Computed values

| Crystal | Symmetry | Case | Functional | Remark | Result | lab value |
|---|---|---|---|---|---|---|
| Mg2Zn3Se4Te | R3m | - | r2SCAN+D3(BJ) | - | hole mass (harmonic mean over directions) 0.465 m_e | - |
| intermetallic La3Cu | Pnma | - | PET-OMat-S (machine-learned potential) | - | formation energy -0.07 eV/atom | - |
| lanthanum iron palladium oxide La2FePdO6 | C2/m | - | r2SCAN + spin-orbit coupling | - | orbital moments (spins along [−0.05 0 1], Fe) 0.009 μB; orbital moments (spins along [−0.05 0 1], Pd) 0.065 μB; orbital moments (spins along [0.92 0.15 1], Fe) 0.018 μB; orbital moments (spins along [0.92 0.15 1], Pd) -0.016 μB | - |
| InSiTe3 | C2/m | vacancy on the In sublattice (V(In)), growth conditions giving the lowest defect formation energy | r2SCAN+rVV10 with HSE06 band edges | further charges may be stable | formation energy with Fermi level at valence band top (charge -3) 3.73 eV | - |
| MoWBC2 | Imm2 | SL with (m, n) = (1, 1) | r2SCAN | - | density of states within about 0.4 eV of the Fermi level 0.431 states/eV per atom | - |
| intermetallic V6RhSn | Pm-3 | - | r2SCAN | - | elastic constant (C11) 315 GPa; elastic constant (C12) 86.5 GPa; elastic constant (C44) 71.9 GPa | - |
| gallium oxide Ga2O3 | R3m | - | LDA | - | computed band gap 2.28 eV | Ga2O3 (C2/m): band gap = 4.9 eV (bulk) |
| stannite Cu2CdSnS4 | I-42m | - | r2SCAN | - | gap slope with pressure 33.3 meV/GPa; computed gap slope with log volume -2.40 eV; computed least direct gap slope with log volume -2.40 eV; hydrostatic bulk modulus 72.0 GPa | - |
| intermetallic Ba2CuAg | Amm2 | - | r2SCAN | - | states at the Fermi level per eV per atom of its element (Ba 5d) 0.98; states at the Fermi level per eV per atom of its element (Cu 3d) 0.053; states at the Fermi level per eV per atom of its element (Ag 4d) 0.031 | - |
| cesium barium vanadium sulfide CsBaVS4 | P21/m | - | r2SCAN+rVV10 | - | hole mass (along b) 0.65 m_e; hole mass (along a) 2.3 m_e; hole mass (normal to the ab plane) 49 m_e | - |
| Zn2InSbO6 | R3 | - | r2SCAN | - | mean Bader charge (Zn) 1.35 e; mean Bader charge (In) 2.02 e; mean Bader charge (Sb) 3.05 e; mean Bader charge (O) -1.30 e | - |
| C9H7As3 | P-1 | - | rVV10 | - | computed band gap 0.72 eV | - |
| SbTe2 | P-3m1 | - | r2SCAN+rVV10 | - | volume 31.8 Å³/atom | - |
| Sr6ZrO8 | Fm-3m | (100) surface, ending in Sr2ZrO4 over O, from the bulk band edges | r2SCAN | - | surface electron affinity 0.27 eV | - |
| rubidium gallium arsenide Rb2GaAs2 | P21/c | - | r2SCAN+rVV10 | - | hole mass (along b) 0.86 m_e; hole mass (at 12° from the normal to the bc plane) 2.1 m_e; hole mass (at 12° from c) 10 m_e | - |
| ScxBi1−xVO4 (x = 0.625) | I41/amd | random substitutional alloy | HSE06 | - | computed band gap with spin-orbit coupling 3.69 eV | - |
| ruthenium silicide Ru3Si | P4/mmm | - | r2SCAN | - | colour CIELAB (L*) 81; colour CIELAB (a*) 7; colour CIELAB (b*) -4 | - |
| RbTlGeI4 | I4mm | - | HSE06 | - | computed band gap 1.17 eV | - |
| CsBO2 | R-3c | - | r2SCAN | - | strongest infrared line 1409 cm-1; strongest infrared line's intensity 1142 km/mol; total infrared intensity 2586 km/mol; highest polar longitudinal frequency 1475 cm-1 | - |
| Pt5AlSb | P4/mmm | - | HSE06 | - | computed band gap 0.00 eV | - |
| KSb4O6I | P6/mmm | - | r2SCAN | - | electron density of states mass 1.3 m_e; effective density of conduction states at 300 K 3.5e+19 per cm³; distance to the next conduction band 0.00 eV; hole mass 0.89 m_e; hole density of states mass 2.2 m_e; effective density of valence states at 300 K 8.3e+19 per cm³ | - |
| C11H15CuN3O5 | P-1 | - | r2SCAN+rVV10 | - | energy above hull 148 meV/atom; cohesive energy 4.76 eV/atom; density 1.78 g/cm³ | - |
| cubic thorium monoselenide (100)/tetragonal iron platinum (001) junction | - | - | r2SCAN+rVV10 | - | work of separation 3.14 J/m²; shortest distance across 2.69 Å; contact potential -2.62 eV | - |
| cadmium tin selenide CdSn4Se5 | I4/m | biaxial ε_∥ = -1.5%, (001) plane | HSE06 | - | computed band gap 0.24 eV | - |
| yttrium silicide Y2Si3 | Imm2 | (015) facet | r2SCAN | - | surface energy 0.98 J/m2 | - |
| C11H20AuClN4O | P-1 | - | r2SCAN+rVV10 | - | electrons per atom (filled shells, N 2p) 3.0; band centre from the valence band top (filled shells, N 2p) -5.72 eV; electrons per atom (filled shells, H 1s) 0.7; band centre from the valence band top (filled shells, H 1s) -5.75 eV; electrons per atom (filled shells, Au 5d) 9.5; band centre from the valence band top (filled shells, Au 5d) -2.25 eV | - |
| CsLiPb2Br6 | R3 | - | r2SCAN shifted to the HSE06 gap + spin-orbit coupling | - | refractive index at long wavelengths 2.11; electronic permittivity 4.44; refractive index at 589 nm 2.30; birefringence at long wavelengths 0.025; birefringence at 589 nm 0.045; onset of direct absorption at 1 per μm 2.41 eV | - |
| ordered Mg0.8Zn0.2Se | R3m | - | DD-r2SCANH with spin-orbit coupling | - | computed band gap 3.66 eV | - |
| strontium aluminum germanide SrAl3Ge3 | R-3 | - | r2SCAN | - | wavelength (dip in reflectance) 700 nm; reflectance (dip in reflectance) 24 % | - |
| BaTaO2N | P4/mmm | conduction electrons | HSE06 + spin-orbit coupling | - | Seebeck coefficient at 600 K (doping 1e+18 per cm³) -554 μV/K; Seebeck coefficient at 600 K (doping 1e+19 per cm³) -360 μV/K; Seebeck coefficient at 600 K (doping 1e+20 per cm³) -191 μV/K; Seebeck coefficient at 600 K (doping 1e+21 per cm³) -77 μV/K | - |
| intermetallic Hf2Ni3PdAl2 | P-4m2 | - | r2SCAN | - | nearest neighbours (Hf–Ni) 2.62 Å; nearest neighbours (Ni–Al) 2.64 Å; nearest neighbours (Pd–Al) 2.67 Å | - |
| BaSi(AsO4)2 | C2/m | - | r2SCAN | - | mean electron effective mass 0.49 m_e | - |